When Mg2Ga2Te2S3 [P-3m1] is calculated with r²SCAN+rVV10, the bulk modulus is 37 GPa.
We ran PET-OMAD-S+D3(BJ) (machine-learned potential) on In3Ga3P5Bi [Cm] and found that its bulk modulus is 67 GPa.
We ran r2SCAN on BaRh2Si2 [P2_1/c] and found that its bulk modulus is 111 GPa.
When Y2NpO6 [Immm] is calculated with r²SCAN+rVV10, the bulk modulus is 193 GPa.
We ran r2SCAN on full-Heusler Co2TiSn and found that its bulk modulus is 172 GPa.
We ran r2SCAN on VFeAl [I4mm] and found that its bulk modulus is 125 GPa.
When ZnAl14Si [Amm2] is calculated with r2SCAN, the bulk modulus is 90 GPa.
When Y2MgZr3N6 [C2/m] is calculated with r2SCAN, the bulk modulus is 208 GPa.
We ran MACE-MPA-0 (machine-learned potential) on Ba2SrCu3O6 [C2/m] and found that its bulk modulus is 100 GPa.
We ran r2SCAN on LiUN2 [I4_1/amd] and found that its bulk modulus is 162 GPa.
When ZnLaPt [P4/nmm] is calculated with PBEsol, the bulk modulus is 92 GPa.
When Ba3Ga10GeO20 [C2/m] is calculated with r2SCAN, the bulk modulus is 122 GPa.